compound & symmetry & system & theory & result & measured \\
\hline
2H delafossite CuGaO$_{2}$ & - & - & r²SCAN+rVV10 & density 6.36 g/cm³; energy above competing phases -12 meV/atom; cohesive energy 4.77 eV/atom & CuGaO2 (R-3m): density = 6.034 g/cm³ (X-ray) \\
FeCo$_{2}$Ge$_{2}$ & No. 187 & - & DFT (r2SCAN) & density 7.89 g/cm³; cohesive energy 4.31 eV/atom; states at Fermi level 0.725 per eV per atom & - \\
CaAu & No. 221 & - & DFT (PBE) & density 8.15 g/cm³; cohesive energy 3.26 eV/atom; states at Fermi level 0.73 per eV per atom & - \\
K2TlAsS3 & P213 & - & r²SCAN+rVV10 & density 3.78 g/cm³; cohesive energy 3.24 eV/atom & - \\
CuFeF$_{6}$ & No. 102 & - & DFT (r2SCAN) & density 4.06 g/cm³; cohesive energy 3.85 eV/atom & - \\
Lu$_{2}$Fe$_{2}$Ga$_{11}$ & No. 139 & - & DFT (r2SCAN) & density 8.16 g/cm³; energy above competing phases 95 meV/atom; cohesive energy 3.52 eV/atom; states at Fermi level 0.41 per eV per atom & - \\
Cs$_{2}$AgSbI$_{6}$ & No. 87 & - & r²SCAN+rVV10 & density 4.98 g/cm³; energy above competing phases 12 meV/atom; cohesive energy 2.57 eV/atom & - \\
NaFe(BF$_{4}$)F$_{2}$ & No. 13 & - & DFT (r2SCAN) & density 2.49 g/cm³; cohesive energy 4.74 eV/atom & - \\
Li$_{4}$AgCl$_{5}$ & No. 12 & - & DFT (r2SCAN) & density 2.91 g/cm³; energy above competing phases 16 meV/atom; cohesive energy 3.34 eV/atom & - \\
tetragonal TlInTe$_{2}$ & No. 140 & - & r²SCAN+rVV10 & density 7.27 g/cm³; energy above competing phases -82 meV/atom; cohesive energy 2.98 eV/atom & - \\
RbMn2AsPo & P4/nmm & - & DFT (r2SCAN) & density 5.55 g/cm³; energy above competing phases 89 meV/atom; cohesive energy 3.03 eV/atom; states at Fermi level 0.59 per eV per atom & - \\
α-OsP$_{4}$ & - & - & r²SCAN+rVV10 & density 6.76 g/cm³; energy above competing phases 16 meV/atom; cohesive energy 5.01 eV/atom & density = 6.78 g/cm³ (r (CdP4 type), 298 K, X-ray density) \\
Rb3PdAuO4 & Cmcm & - & DFT (r2SCAN) & density 5.82 g/cm³; energy above competing phases -44 meV/atom; cohesive energy 3.45 eV/atom & - \\
ScHCl & No. 166 & - & r²SCAN+rVV10 & density 2.95 g/cm³; energy above competing phases -79 meV/atom; cohesive energy 4.23 eV/atom; states at Fermi level 0.20 per eV per atom & - \\
VO$_{2}$F & No. 7 & - & DFT (r2SCAN) & density 3.44 g/cm³; energy above competing phases -5 meV/atom; cohesive energy 5.45 eV/atom & - \\
Sc$_{2}$Pd$_{2}$In & No. 71 & - & DFT (r2SCAN) & density 7.17 g/cm³; energy above competing phases 75 meV/atom; cohesive energy 4.52 eV/atom; states at Fermi level 0.58 per eV per atom & - \\
Ni2MnCl6 & C2/m & - & r²SCAN+U+rVV10 & density 3.40 g/cm³; energy above competing phases 8 meV/atom & - \\
LiAg3Bi2O6 & P6322 & - & DFT (r2SCAN) & density 7.50 g/cm³; energy above competing phases 18 meV/atom; cohesive energy 3.53 eV/atom & - \\
MgMnSi$_{2}$O$_{6}$ & No. 15 & - & r²SCAN+U & density 3.52 g/cm³; energy above competing phases -9 meV/atom & MgMnSi2O6 (kanoite, P21/c): density = 3.66 g/cm³ \\
TlNbO$_{3}$ & No. 15 & - & DFT (r2SCAN) & density 7.58 g/cm³; energy above competing phases -28 meV/atom; cohesive energy 5.73 eV/atom & - \\
PtO2 & P-31m & no spin & r²SCAN+rVV10 & density 11.89 g/cm³; cohesive energy 4.51 eV/atom & PtO2 (phase not stated): density = 10200 kg/m³ (298 K) \\
Fe$_{7}$O$_{9}$F$_{3}$ & No. 146 & - & r²SCAN+U & density 4.89 g/cm³; energy above competing phases 63 meV/atom & - \\
Ni$_{5}$SnGeSi$_{3}$ & No. 36 & - & DFT (r2SCAN) & density 7.10 g/cm³; cohesive energy 4.79 eV/atom; states at Fermi level 0.27 per eV per atom & - \\
Zr$_{2}$RuAl$_{3}$ & No. 194 & - & DFT (r2SCAN) & density 5.90 g/cm³; cohesive energy 5.43 eV/atom; states at Fermi level 0.58 per eV per atom & - \\
BiInTe$_{3}$ & No. 160 & - & r²SCAN+rVV10 & density 7.08 g/cm³; energy above competing phases 20 meV/atom; cohesive energy 2.86 eV/atom & - \\
Lu$_{2}$HfRe$_{5}$Al & No. 12 & - & DFT (r2SCAN) & density 15.60 g/cm³; cohesive energy 6.67 eV/atom; states at Fermi level 0.52 per eV per atom & - \\
B2 YbZn & Pm-3m & - & DFT (r2SCAN) & density 8.89 g/cm³; energy above competing phases -46 meV/atom; cohesive energy 2.11 eV/atom; states at Fermi level 0.87 per eV per atom & - \\
Y$_{2}$Os$_{5}$B$_{4}$ & No. 69 & - & DFT (r2SCAN) & density 12.77 g/cm³; energy above competing phases 72 meV/atom; cohesive energy 7.11 eV/atom; states at Fermi level 0.68 per eV per atom & - \\
NiZn3 & I4/mmm & - & DFT (r2SCAN) & density 8.42 g/cm³; cohesive energy 2.44 eV/atom; states at Fermi level 0.26 per eV per atom & - \\
K3Cu8Te10 & Immm & - & DFT (r2SCAN) & density 5.64 g/cm³; energy above competing phases -5 meV/atom; cohesive energy 3.07 eV/atom; states at Fermi level 0.26 per eV per atom & - \\
Pt$_{2}$CdBi & No. 187 & - & DFT (r2SCAN) & density 13.82 g/cm³; energy above competing phases 41 meV/atom; cohesive energy 3.98 eV/atom; states at Fermi level 0.41 per eV per atom & - \\
Ti$_{3}$Ge & No. 223 & - & DFT (PBE) & density 5.57 g/cm³; energy above competing phases 52 meV/atom; cohesive energy 5.31 eV/atom; states at Fermi level 1.65 per eV per atom & - \\